Within r²SCAN+U, Ca2O3V in P-3m1, trigonal (at 600 K) is found to have a phonon thermal conductivity in the a direction inside one 100 nm grain of 9.4 W m-1 K-1, a κ_L along b in a single 100 nm grain of 9.4 W m-1 K-1 and a lattice contribution to the thermal conductivity along c within one grain of size 100 nm of 7.1 W m-1 K-1. Within r2SCAN meta-GGA, monoclinic gallium sesquisulfide in Cc, monoclinic (at 600 K) is found to have a phonon thermal conductivity in the a direction inside one 100 nm grain of 2.8 W m-1 K-1, a κ_L along b in a single 100 nm grain of 2.2 W m-1 K-1 and a lattice contribution to the thermal conductivity along c within one grain of size 100 nm of 3.0 W m-1 K-1. GeKS4Y in P2_1, monoclinic (at 600 K) was studied in r²SCAN+rVV10, where its phonon thermal conductivity in the a direction inside one 100 nm grain equals 0.82 W m-1 K-1, its κ_L along b in a single 100 nm grain equals 0.72 W m-1 K-1 and its lattice contribution to the thermal conductivity along c within one grain of size 100 nm equals 0.40 W m-1 K-1. Within r²SCAN+rVV10, As4Ca3Sr2 in P2_1/c, monoclinic (at 300 K) is found to have a phonon thermal conductivity in the a direction inside one 100 nm grain of 1.2 W m-1 K-1, a κ_L along b in a single 100 nm grain of 1.2 W m-1 K-1 and a lattice contribution to the thermal conductivity along c within one grain of size 100 nm of 1.3 W m-1 K-1. Within r2SCAN meta-GGA, marcasite iron ditelluride in Pnnm, orthorhombic (at 600 K) is found to have a phonon thermal conductivity in the a direction inside one 100 nm grain of 6.4 W m-1 K-1, a κ_L along b in a single 100 nm grain of 5.8 W m-1 K-1 and a lattice contribution to the thermal conductivity along c within one grain of size 100 nm of 6.1 W m-1 K-1. P4Sr3 in Fdd2, orthorhombic (at 300 K) was studied in r²SCAN+rVV10, where its phonon thermal conductivity in the a direction inside one 100 nm grain equals 1.7 W m-1 K-1, its κ_L along b in a single 100 nm grain equals 1.4 W m-1 K-1 and its lattice contribution to the thermal conductivity along c within one grain of size 100 nm equals 1.9 W m-1 K-1. PtS2 in R-3m (at 300 K) was studied in r²SCAN+rVV10, where its phonon thermal conductivity in the a direction inside one 100 nm grain equals 42 W m-1 K-1, its κ_L along b in a single 100 nm grain equals 42 W m-1 K-1 and its lattice contribution to the thermal conductivity along c within one grain of size 100 nm equals 1.1 W m-1 K-1. Within r2SCAN meta-GGA, K2Sb4O11 in C2/m (at 300 K) is found to have a phonon thermal conductivity in the a direction inside one 100 nm grain of 0.75 W m-1 K-1, a κ_L along b in a single 100 nm grain of 1.1 W m-1 K-1 and a lattice contribution to the thermal conductivity along c within one grain of size 100 nm of 1.0 W m-1 K-1. Within r²SCAN+U, Ba3CoO9Ru2 in Cmcm, orthorhombic (at 300 K) is found to have a phonon thermal conductivity in the a direction inside one 100 nm grain of 2.6 W m-1 K-1, a κ_L along b in a single 100 nm grain of 2.7 W m-1 K-1 and a lattice contribution to the thermal conductivity along c within one grain of size 100 nm of 2.5 W m-1 K-1. Within r2SCAN meta-GGA, BaCaSn in P4/nmm, tetragonal (at 300 K) is found to have a phonon thermal conductivity in the a direction inside one 100 nm grain of 1.7 W m-1 K-1, a κ_L along b in a single 100 nm grain of 1.7 W m-1 K-1 and a lattice contribution to the thermal conductivity along c within one grain of size 100 nm of 1.3 W m-1 K-1. SiTe (silicon monotelluride) in Cmc2_1, orthorhombic (at 300 K) was studied in r²SCAN+rVV10, where its phonon thermal conductivity in the a direction inside one 100 nm grain equals 7.9 W m-1 K-1, its κ_L along b in a single 100 nm grain equals 0.73 W m-1 K-1 and its lattice contribution to the thermal conductivity along c within one grain of size 100 nm equals 11 W m-1 K-1. ε-VO(PO4) in Cc (at 600 K) was studied in r2SCAN meta-GGA, where its phonon thermal conductivity in the a direction inside one 100 nm grain equals 3.5 W m-1 K-1, its κ_L along b in a single 100 nm grain equals 1.8 W m-1 K-1 and its lattice contribution to the thermal conductivity along c within one grain of size 100 nm equals 3.2 W m-1 K-1. Within r²SCAN+rVV10, AlInSe4Zn in I-4, tetragonal (at 600 K) is found to have a phonon thermal conductivity in the a direction inside one 100 nm grain of 1.8 W m-1 K-1, a κ_L along b in a single 100 nm grain of 1.8 W m-1 K-1 and a lattice contribution to the thermal conductivity along c within one grain of size 100 nm of 2.2 W m-1 K-1. Within r²SCAN+U, MgMnO8Se2 in I-4m2, tetragonal (at 300 K) is found to have a phonon thermal conductivity in the a direction inside one 100 nm grain of 1.9 W m-1 K-1, a κ_L along b in a single 100 nm grain of 1.9 W m-1 K-1 and a lattice contribution to the thermal conductivity along c within one grain of size 100 nm of 1.8 W m-1 K-1.